Simulation summary

Compound, Space group, Method, Result
monoclinic CaSb2O4, "C2/m, monoclinic", r²SCAN+rVV10 and r²SCAN, electron Frohlich coupling 2.30; electron polaron binding 144 meV; hole Frohlich coupling 2.97; hole polaron binding 187 meV; mean longitudinal polar phonon 61 meV
monoclinic As2SeS2, "P2_1/c, monoclinic", r²SCAN+rVV10 and r²SCAN, electron Frohlich coupling 0.691; electron polaron binding 18 meV; electron polaron mass 0.66 m_e; mean longitudinal polar phonon 26 meV
CsAs4F13, I-4, r²SCAN, electron Frohlich coupling 15.4; hole Frohlich coupling 22.6; mean longitudinal polar phonon 25 meV
rhombohedral SrHf(BO3)2, "R-3, rhombohedral", r²SCAN, electron Frohlich coupling 4.42; electron polaron binding 291 meV; electron polaron mass 4.5 m_e; hole Frohlich coupling 5.09; hole polaron binding 339 meV; mean longitudinal polar phonon 63 meV
rhombohedral Ba2CdB6O12, "R-3, rhombohedral", r²SCAN, electron Frohlich coupling 2.87; electron polaron binding 148 meV; electron polaron mass 1.0 m_e; mean longitudinal polar phonon 49 meV
triclinic Li3AlMo2O6(AsO4)2, "P-1, triclinic", r²SCAN, electron Frohlich coupling 6.38; hole Frohlich coupling 7.44; mean longitudinal polar phonon 67 meV
monoclinic SrNb2O6 (strontium niobium oxide), "C2/m, monoclinic", r²SCAN, electron Frohlich coupling 3.38; electron polaron binding 240 meV; electron polaron mass 3.3 m_e; hole Frohlich coupling 3.76; hole polaron binding 287 meV; mean longitudinal polar phonon 70 meV
trigonal TlNO2, "P3_121, trigonal", r²SCAN, electron Frohlich coupling 5.48; electron polaron binding 132 meV; mean longitudinal polar phonon 22 meV